Computed values

* ScMgIr₄Ga₂ [P4/mmm]: r2SCAN Sc 3d PDOS at EF (states/eV/Sc atom) 0.14, Ir 5d PDOS at EF (states/eV/Ir atom) 0.19, Ga 4s PDOS at EF (states/eV/Ga atom) 0.027, Ga 4p PDOS at EF (states/eV/Ga atom) 0.10
* Y₃IrZn₃ [C2/m]: r2SCAN Y 4d PDOS at EF (states/eV/Y atom) 1.14, Ir 5d PDOS at EF (states/eV/Ir atom) 0.27, Zn 3d PDOS at EF (states/eV/Zn atom) 0.013
* Ta₂Cr₃Co [R3̄m]: r2SCAN Ta 5d PDOS at EF (states/eV/Ta atom) 0.57, Cr 3d PDOS at EF (states/eV/Cr atom) 0.70, Co 3d PDOS at EF (states/eV/Co atom) 0.73
* La₃Rh₈Sn [R3m]: r2SCAN La 5d PDOS at EF (states/eV/La atom) 0.35, La 4f PDOS at EF (states/eV/La atom) 0.053, Rh 4d PDOS at EF (states/eV/Rh atom) 0.79, Sn 5s PDOS at EF (states/eV/Sn atom) 0.086, Sn 5p PDOS at EF (states/eV/Sn atom) 0.25
* PrMo2Si2C [P4/mmm]: r2SCAN Pr 5d PDOS at EF (states/eV/Pr atom) 0.32, Mo 4d PDOS at EF (states/eV/Mo atom) 0.85, Si 3p PDOS at EF (states/eV/Si atom) 0.20, C 2p PDOS at EF (states/eV/C atom) 0.20
* BaRu2Ga2B [P4/mmm]: r2SCAN Ba 5d PDOS at EF (states/eV/Ba atom) 0.43, Ru 4d PDOS at EF (states/eV/Ru atom) 0.55, Ga 4s PDOS at EF (states/eV/Ga atom) 0.041, Ga 4p PDOS at EF (states/eV/Ga atom) 0.43, B 2p PDOS at EF (states/eV/B atom) 0.097
* TmFe₅P₃ [Pnma]: r2SCAN Tm 5d PDOS at EF (states/eV/Tm atom) 0.27, Fe 3d PDOS at EF (states/eV/Fe atom) 0.63, P 3p PDOS at EF (states/eV/P atom) 0.14
* La₆CoZnIn₂ [R3̄]: r2SCAN La 5d PDOS at EF (states/eV/La atom) 0.66, La 4f PDOS at EF (states/eV/La atom) 0.075, Co 3d PDOS at EF (states/eV/Co atom) 0.43, Zn 3d PDOS at EF (states/eV/Zn atom) 0.011, In 5s PDOS at EF (states/eV/In atom) 0.022, In 5p PDOS at EF (states/eV/In atom) 0.22
* TiTaZn₂ [P4/mmm]: r2SCAN Ti 3d PDOS at EF (states/eV/Ti atom) 0.77, Ta 5d PDOS at EF (states/eV/Ta atom) 0.65, Zn 3d PDOS at EF (states/eV/Zn atom) 0.014
* Ag₂AuSiSe₄ [I4̄2m]: r²SCAN+rVV10 Ag 4d PDOS at EF (states/eV/Ag atom) 0.44, Au 5d PDOS at EF (states/eV/Au atom) 0.90, Si 3p PDOS at EF (states/eV/Si atom) 0.053, Se 4p PDOS at EF (states/eV/Se atom) 1.13
* Sc₂Cu₂Sb [P4/mbm]: r2SCAN Sc 3d PDOS at EF (states/eV/Sc atom) 0.55, Cu 3d PDOS at EF (states/eV/Cu atom) 0.053, Sb 5s PDOS at EF (states/eV/Sb atom) 0.009, Sb 5p PDOS at EF (states/eV/Sb atom) 0.087
* CrPd12Bi3 [P4/mmm]: r2SCAN Cr 3d PDOS at EF (states/eV/Cr atom) 1.25, Pd 4d PDOS at EF (states/eV/Pd atom) 0.24, Bi 6s PDOS at EF (states/eV/Bi atom) 0.024, Bi 6p PDOS at EF (states/eV/Bi atom) 0.33
* NbMn [Pm3̄m]: r2SCAN Nb 4d PDOS at EF (states/eV/Nb atom) 0.18, Mn 3d PDOS at EF (states/eV/Mn atom) 0.30
* ZrSiSb [P4/nmm]: r2SCAN Zr 4d PDOS at EF (states/eV/Zr atom) 0.57, Si 3p PDOS at EF (states/eV/Si atom) 0.13, Sb 5s PDOS at EF (states/eV/Sb atom) 0.011, Sb 5p PDOS at EF (states/eV/Sb atom) 0.23
* RuPdGaAl [Pmmm]: r2SCAN Ru 4d PDOS at EF (states/eV/Ru atom) 0.46, Pd 4d PDOS at EF (states/eV/Pd atom) 0.20, Ga 4s PDOS at EF (states/eV/Ga atom) 0.012, Ga 4p PDOS at EF (states/eV/Ga atom) 0.16, Al 3p PDOS at EF (states/eV/Al atom) 0.16
* V₁₂Ge₃P [Pmmm]: r2SCAN V 3d PDOS at EF (states/eV/V atom) 1.47, Ge 4s PDOS at EF (states/eV/Ge atom) 0.014, Ge 4p PDOS at EF (states/eV/Ge atom) 0.16, P 3p PDOS at EF (states/eV/P atom) 0.094